{"formula": "BaAgGaGe2 (barium silver gallium germanide)", "sg": "I-4m2", "xc": "PET-MAD-S 1.6 (machine-learned potential)", "Voigt–Reuss–Hill shear modulus [GPa]": 25.35, "Young's modulus E in the Hill approximation [GPa]": 65.87, "single-crystal elastic constant C11 [GPa]": 81.69, "single-crystal elastic constant C12 [GPa]": 37.10, "single-crystal elastic constant C13 [GPa]": 44.88, "single-crystal elastic constant C33 [GPa]": 75.80}
{"formula": "NiRh3Ga4", "sg": "Fmmm", "xc": "r²SCAN", "occupation n_4p per Ga atom": 2.1, "Ga 4p-band center vs. EF (occupied states) [eV]": -4.81}
{"formula": "Co-Ni compound Co3Ni8", "sg": "C2/m", "case": "(100)-oriented surface, 11.3 Å thin film", "xc": "r²SCAN", "density of states within about 0.2 eV of the Fermi energy [states/eV per atom]": 0.971, "spin polarization around the Fermi energy [%]": -75.04, "maximum spin magnetic moment on a single atom [Bohr magnetons]": 2.115}
{"formula": "KCdZnBr5 (potassium cadmium zinc bromide)", "sg": "C2/c", "xc": "r²SCAN+rVV10", "E(VB) − E(VB−1) [eV]": 0.01}
{"formula": "Cs2CeInBr6 (cesium cerium indium bromide)", "sg": "Pmmn", "xc": "r²SCAN+U", "distance between the nearest cerium and bromine atoms [Å]": 2.88, "distance between the nearest indium and bromine atoms [Å]": 3.19, "distance between the nearest cesium and bromine atoms [Å]": 3.71}
{"formula": "LuB (lutetium boride)", "sg": "P2_1/m", "xc": "r²SCAN+D3(BJ)", "calculated energy band gap [eV]": 0.00}
{"formula": "ZrCo2P2", "sg": "P-3m1", "case": "+1% uniaxial strain along [11-20]", "xc": "GGA-PBEsol", "volume per atom [Å3/atom]": 13.7}
{"formula": "Sc4OsCl4 (scandium osmium chloride)", "sg": "C2/c", "case": "189Os Mössbauer effect", "xc": "r²SCAN", "Os IS (vs. 189Ir source) [mm/s]": -1.72}
{"formula": "ordered W0.25Mo0.75N", "sg": "Cmm2", "xc": "PET-OMat-S (machine-learned potential)", "bulk modulus B0 [GPa]": 353}
{"formula": "BaAu5Ge2", "sg": "Immm", "xc": "r²SCAN", "density of states at the Fermi level [per eV per atom]": 0.30}
{"formula": "ordered Hg0.25Zn0.75S", "sg": "Pmn2_1", "xc": "r²SCAN", "formation energy from the elements [eV per atom]": -0.78}
{"formula": "Mo3Sb7 (molybdenum antimonide)", "sg": "Im-3m", "xc": "r²SCAN", "400–700 nm absorption cross section per volume of a sphere in water in the small-particle limit [μm²/μm³]": 6.1, "700–1350 nm absorption cross section per volume of a sphere in water in the small-particle limit [μm²/μm³]": 2.5}
{"formula": "Co-Ni-Zn compound Co2Ni9Zn", "sg": "P4/mmm", "xc": "r²SCAN with spin–orbit coupling", "μ₀M_spin [T]": 0.89}
{"formula": "V-Mo-Ir-Pt compound VMoIrPt", "sg": "Pmmm", "xc": "r²SCAN", "bulk modulus B0 [GPa]": 299}
{"formula": "CsInNpF6 (cesium indium neptunium fluoride)", "sg": "P312", "xc": "r²SCAN+U", "absolute local spin moment on Np including SOC [Bohr magnetons]": 2.46, "total spin mag. moment incl. SO coupling [μB per formula unit]": 2.87}
{"formula": "Mn3PdC", "sg": "Pm-3m", "xc": "r²SCAN", "bulk modulus B0 [GPa]": 131}
{"formula": "AgIn0.9Al0.1O2", "sg": "R-3m", "case": "configurationally random alloy", "xc": "r²SCAN", "formation energy from the elements [eV per atom]": -1.32}
{"formula": "CsBiMoSe5 (cesium bismuth molybdenum selenide)", "sg": "P1", "xc": "r²SCAN", "mass per unit volume [g/cm³]": 4.86, "signed distance to the hull of all other phases (positive above) [meV per atom]": 63, "E_coh per atom [eV per atom]": 3.34, "density of states at the Fermi level [per eV per atom]": 0.09}
{"formula": "MgAl2Te2Se2", "sg": "P1", "xc": "r²SCAN+rVV10", "average phonon frequency of the Mg atoms [cm⁻¹]": 234, "average phonon frequency of the Al atoms [cm⁻¹]": 297, "average phonon frequency of the Te atoms [cm⁻¹]": 103, "average phonon frequency of the Se atoms [cm⁻¹]": 139}
{"formula": "Nb-Ir-Ga compound NbIr3Ga2", "sg": "P4/mmm", "case": "pressure: 5 GPa", "xc": "r²SCAN-L", "density of states within about 0.2 eV of the Fermi energy [states/eV per atom]": 0.286}
{"formula": "Y-Pd-Zn-Al compound Y4PdZn2Al", "sg": "R-3m", "xc": "r²SCAN", "shear modulus G [GPa]": 35.8, "elastic modulus [GPa]": 92.1, "Poisson's ratio σ": 0.29, "mass per unit volume [g/cm³]": 5.71, "bulk modulus B [GPa]": 71.9, "universal elastic anisotropy index": 0.53}
{"formula": "Bi2O2Te", "sg": "I4/mmm", "xc": "r²SCAN with spin–orbit coupling", "remark": "The undoped crystal's own electrons and holes change the coefficient by 10 μV/K or more up to 10²⁰ per cm³ at 300 K, up to 10²⁰ at 600 K and up to 10²⁰ at 900 K, and the second set's often at heavier doping and lower temperature too. Those values, of which some even have their sign reversed, hang on the overlap, and on giving electrons and holes the same relaxation time. r2SCAN can close a real gap. HSE06 gives these bands a gap of 0.05 eV", "Seebeck coefficient S of the undoped material at room temperature [uV/K]": 18, "Seebeck coefficient S of the undoped material at 600 K [uV/K]": -3, "Seebeck coefficient S of the undoped material at 900 K [uV/K]": -14}
{"formula": "CoPtSe4", "sg": "P2/m", "case": "-3% uniaxial strain along [010]", "xc": "rVV10", "density of states within about 0.2 eV of the Fermi energy [states/eV per atom]": 0.419, "total energy per atom referenced to zero strain [meV per atom]": 6.645, "uniaxial stress (+ tensile, − compressive) [GPa]": -3.308}
{"formula": "K3PuCl6", "sg": "R-3", "xc": "r²SCAN+U", "net magnetization [μB/atom]": 0.50}
{"formula": "BaMn2As2 (barium manganese arsenide)", "sg": "I4/mmm", "xc": "r²SCAN", "band gap pressure coefficient [meV/GPa]": -54.6, "calculated V(dE_g/dV) [eV]": 2.72, "calculated change in the smallest direct energy gap per unit volumetric strain [eV]": 1.77, "volume dependence of the magnetic moment, ∂ln m/∂ln V": 0.32, "bulk modulus B [GPa]": 49.8}
{"formula": "Ag-Au-Zn compound AgAu5Zn6", "sg": "Immm", "xc": "r²SCAN", "mean Ag Bader volume [Å^3]": 17.0, "mean Au Bader volume [Å^3]": 20.2, "mean Zn Bader volume [Å^3]": 11.6}
{"formula": "ordered In0.5Ga0.5P", "sg": "R3m", "xc": "HSE", "net magnetization [μB/atom]": 0.00}
{"formula": "Mg-Cd-In-Bi compound MgCdInBi", "sg": "Pmmm", "case": "-2.4% [001] uniaxial strain, lateral dimensions fixed", "xc": "HSE", "density of states within about 0.2 eV of the Fermi energy [states/eV per atom]": 0.342, "⟨vF⟩ [10⁵ m/s]": 10.10}
{"formula": "Sr2RhTaO6 (strontium rhodium tantalum oxide)", "sg": "I4/m", "xc": "r²SCAN", "remark": "has imaginary modes", "optical permittivity ε_opt": 5.65, "index of refraction": 2.38, "refractive index anisotropy (Δn)": 0.004, "sub-gap reflectivity R": 0.166, "electronic polarizability [Å³ per formula unit]": 18.2, "highest polar longitudinal optical phonon frequency [cm⁻¹]": 771}
{"formula": "ordered Cs0.5K2.5Bi", "sg": "P3m1", "xc": "optB88-vdW", "remark": "doubtful", "density of states within about 0.2 eV of the Fermi energy [states/eV per atom]": 0.619}
{"formula": "AgAlTe2 (silver aluminum telluride)", "sg": "I-42d", "xc": "G0W0 from r²SCAN (with r²SCAN's spin-orbit coupling added)", "calculated minimum direct gap minus fundamental gap from G0W0 with spin-orbit coupling [eV]": 0.00}
{"formula": "FeTlSbF6", "sg": "P1", "xc": "r²SCAN+U", "ΔE to next VB (same spin) [eV]": 1.47, "E_VBM − E_VBM(opposite spin) [eV]": 1.23}